formula  space group  method  result
AlLaSi  I41md  r2SCAN  magnetic moment 0.00 μB per formula unit
Ga2Zn3PbO8  C2/m  r2SCAN  net magnetic moment per formula unit 0.00 μB
VBaO3Br  Pnma  r2SCAN  total spin moment 0.00 μB/formula unit
Mg4(CN2)N2  Pnma  HSE06  total spin moment 0.00 μB per formula unit